First-principles data

crystal, symmetry, case, theory, result
tetragonal LuCuAsO, "P4/nmm, tetragonal", -, DFT (r2SCAN), lowest principal plasma energy 2.05 eV; ratio of the two largest principal plasma energies (smaller/larger) 1; solar-weighted absorptance of a planar surface 57 %; plasmonic quality factor −ε1/ε2 at 555 nm 0.00; optical reflectivity at a wavelength of 555 nm 16 %
cubic LiSc₃O₃N, "Pm3̄m, cubic", "wavelength: 633, thickness: 10", DFT-PBEsol, lowest principal plasma energy 4.49 eV; ratio of the two largest principal plasma energies (smaller/larger) 1; transparency bandwidth above the lowest plasmon energy 1.48 eV; optical reflectivity at a wavelength of 633 nm 37 %; plasmonic quality factor −ε1/ε2 at 633 nm 0.57; L* colour parameter 46
orthorhombic Cs₂GaO₂, "Ibam, orthorhombic", "wavelength: 555, thickness: 200", DFT (r2SCAN), lowest principal plasma energy 1.00 eV; ratio of the two largest principal plasma energies (smaller/larger) 0.64; transparency bandwidth above the lowest plasmon energy 4.69 eV; optical reflectivity at a wavelength of 555 nm 1 %; plasmonic quality factor −ε1/ε2 at 555 nm 0.00; L* colour parameter 14